DFT results

PET-OMat-S (machine-learned potential) predicts that HfTi3C4 [Cmmm] has a lowest q = 0 optical phonon frequency ν_opt (minus sign if imaginary) of 186.6 cm⁻¹.